DFT results

With DFT-PBEsol, we obtain for TiTaW2Si2 (Fmm2) a minimum optical phonon frequency ω_min at the Γ point (imaginary modes negative) of 106.2 cm⁻¹, a total EPC strength λ of 0.637 and an electronic mean free path ℓ at 300 K of 2.781 nm.
With DFT (r2SCAN), we obtain for Ti2Ni9In (P4/mmm) a slope of ln(magnetic moment) vs. ln(volume) of 2.66 and a K of 199 GPa.